We ran r²SCAN on YGdF6 (P-6, #174) and found that its formation energy is -4.43 eV per atom. When Zn6ZrSc5 (Cmmm, #65) is calculated with r²SCAN, the formation energy is -0.38 eV per atom. When Na4B2O5 (C2/c, #15) is calculated with r²SCAN, the formation energy is -2.26 eV per atom. When Y4SiTe2S (P2/m, #10) is calculated with r²SCAN+rVV10, the formation energy is -1.67 eV per atom. We ran r²SCAN+rVV10 on PaY2Na2S6 (C2/m, #12) and found that its formation energy is -2.05 eV per atom. We ran HSE06 on Hg2PdCu3 (P-3m1) and found that its formation energy is -0.07 eV per atom. We ran r²SCAN+D3 on half-Heusler NiDySb and found that its formation energy is -1.03 eV per atom. We ran SCAN on AgAuSe4 (P2/c, #13) (remark: doubtful: it includes the strain energy of another functional's geometry) and found that its formation energy is -0.11 eV per atom.